Simulation summary

| crystal | symmetry | case | method | remark | result |
|---|---|---|---|---|---|
| HgGeBiSb | P-4 | 2 + 2 superlattice | GGA-PBEsol | - | volume 32.7 Å³ per atom |
| MgPuF6 | Fm-3m, no. 225 | - | HSE06 hybrid DFT | - | computed least direct gap 3.87 eV |
| Ba2Ir3CuSb4 | P-4m2, no. 115 | - | r2SCAN meta-GGA | - | interband ε2 (0.5 eV) 50; interband ε2 (0.75 eV) 42; interband ε2 (1 eV) 27; interband ε2 (1.25 eV) 20; interband ε2 (1.5 eV) 16; interband ε2 (2 eV) 9.7 |
| Cs2CuF6 | I4/mmm, no. 139 | - | r2SCAN + SOC | - | orbital moments (spins along c, Cu) 0.051 μB; orbital moments (spins along a, Cu) 0.016 μB |
| ThOs4As12 | Im-3 | - | r2SCAN meta-GGA | - | volume 18.4 Å³ per atom |
| In9Ga2Sn | Pmmm, no. 47 | neutral In vacancy (site 6 of 6), 24-atom supercell, referenced to the pure elements | PET-MAD-S 1.6 (machine-learned potential) | doubtful: it relaxed to a cell whose proportions differ from the given one's by over 8% | formation energy 0.09 eV |
| C2H6AlF4N5 | Fdd2, no. 43 | - | r2SCAN+rVV10 | - | hole mass (along c) 5.8 m_e; hole mass (along a) 18 m_e; hole mass (along b) 34 m_e |
| Ca2FeMoO6 | P21/c, no. 14 | - | r2SCAN+U | - | elastic constant (C11) 225 GPa; elastic constant (C12) 103 GPa; elastic constant (C13) 106 GPa; elastic constant (C22) 209 GPa; elastic constant (C23) 123 GPa; elastic constant (C33) 254 GPa |
| Ca3Zn8Al3 | Immm, no. 71 | - | r2SCAN meta-GGA | - | states at the Fermi level per eV per atom of its element (Ca 3d) 0.56; states at the Fermi level per eV per atom of its element (Zn 3d) 0.008; states at the Fermi level per eV per atom of its element (Al 3p) 0.30 |
| ScW4B | Cmcm, no. 63 | - | r2SCAN meta-GGA | - | volume 15.3 Å³ per atom |
| W3RhB3 | Cmcm, no. 63 | - | r2SCAN meta-GGA | - | electrons per atom (filled shells, W 5d) 4.9; band centre from the Fermi level (filled shells, W 5d) -3.81 eV; electrons per atom (filled shells, Rh 4d) 8.1; band centre from the Fermi level (filled shells, Rh 4d) -3.99 eV; electrons per atom (filled shells, B 2p) 2.5; band centre from the Fermi level (filled shells, B 2p) -5.53 eV |
| C20H8N2S4 | P21, no. 4 | - | HSE06 hybrid DFT | - | computed least direct gap 2.63 eV; computed band gap with spin-orbit coupling 2.44 eV |
| YSc12Al3 | P4/mmm | - | r2SCAN meta-GGA | - | volume 23.2 Å³ per atom |
| InAl2 | R-3m, no. 166 | - | MACE-MPA-0 (machine-learned potential) | - | lowest optical phonon at the zone centre (negative if imaginary) 127.9 cm⁻¹ |
| sodalite-type Li4Al3Ge3O12Br | - | - | r2SCAN meta-GGA | - | electron density of states mass 0.49 m_e; effective density of conduction states at 300 K 8.6e+18 per cm³; distance to the next conduction band 1.59 eV; hole mass 35 m_e; hole density of states mass 36 m_e; effective density of valence states at 300 K 5.5e+21 per cm³ |
| YTiO3F | C2/m, no. 12 | - | r2SCAN meta-GGA | - | nearest neighbours (Ti–O) 1.83 Å; nearest neighbours (Y–O) 2.17 Å; nearest neighbours (Y–F) 2.26 Å |
| RbLiCdS2 | C2/m | - | HSE06 hybrid DFT | - | computed band gap 2.96 eV |
| Cu2HgSiSe3S | Cm, no. 8 | Al replacing Si | HSE06 hybrid DFT | - | transition level above valence band (0/-1) 0.05 eV; transition level below conduction band (0/-1) 1.03 eV |
| GaTh5Se4 | I4/m | - | r2SCAN+rVV10 | - | nearest neighbours (Ga–Th) 2.95 Å; nearest neighbours (Th–Se) 2.97 Å |
| TiSeS4 | P2/m, no. 10 | biaxially strained by -2.4% in the (100) plane | r2SCAN0 | - | computed smallest direct gap 1.779 eV; median energy of the optical transitions 3.956 eV |
| ordered GdMnSi2.5Ge0.5 | Amm2, no. 38 | - | PET-OMat-S (machine-learned potential) | - | bulk modulus 107 GPa |
| Rb3CmO4 | P2/c | - | r2SCAN shifted to the HSE06 gap | - | refractive index at long wavelengths 1.98; electronic permittivity 3.94; refractive index at 589 nm 1.98; birefringence at long wavelengths 0.312; birefringence at 589 nm 0.543; onset of direct absorption at 1 per μm 1.77 eV |
| Ni5Rh2Ir | I4/mmm, no. 139 | - | r2SCAN meta-GGA | - | states at Fermi level with spin-orbit coupling 1.18 per eV per atom; cohesive energy with spin-orbit coupling 4.94 eV/atom |
| Ca3(PO4)2 | R-3m | Na on Ca's site, site 6c at 0 0 0.2, in the growth that favours it most | r2SCAN with HSE06 band edges | further charges may be stable | formation energy with Fermi level at valence band top (charge 0) 1.22 eV; formation energy with Fermi level at valence band top (charge -1) 2.56 eV |
| Ag2MnSnS4 | Pmn21, no. 31 | - | r2SCAN shifted to the HSE06 gap | - | refractive index at 589 nm (along a) 2.66; refractive index at 589 nm (along b) 2.76; refractive index at 589 nm (along c) 2.80 |
| Sr0.9Ba0.1MoO4 | I41/a, no. 88 | configurationally random alloy | HSE06 hybrid DFT | - | computed band gap 5.27 eV |
| amorphous Al0.9Sc0.1O1.5 on 4H-SiC | - | - | r2SCAN with hybrid band edges | a learned potential made the glass; this method failed a lab check: barrier for electrons | electron barrier 1.114 eV |
| Ag3CrBr2F6 | P-1, no. 2 | - | HSE06 hybrid DFT | - | sizes of the largest moments within atomic spheres (Cr) 1.69 μB; sizes of the largest moments within atomic spheres (Ag) 0.39 μB; sizes of the largest moments within atomic spheres (Br) 0.14 μB |
| rhombohedral RbLuO2(10-14)/rhombohedral KLuS2(10-14) heterostructure, fit 3 | - | - | r2SCAN+rVV10 with HSE06 band edges | - | valence offset (film less substrate) -1.14 eV; conduction offset (film less substrate) 0.751 eV |
| IBrCl2 | P-1 | - | r2SCAN+rVV10 | - | electron effective mass 0.67 electron masses |
| β-MoTe2 | - | - | r2SCAN+rVV10 | - | mean Bader basin volume (Mo) 15.4 Å³; mean Bader basin volume (Te) 31.4 Å³ |
| Pt2AgS3 | P-3m1, no. 164 | neutral S on the Pt site (6-fold site), 36-atom supercell, referenced to the pure elements | SCAN | doubtful: it includes the strain energy of another functional's geometry | formation energy 2.50 eV |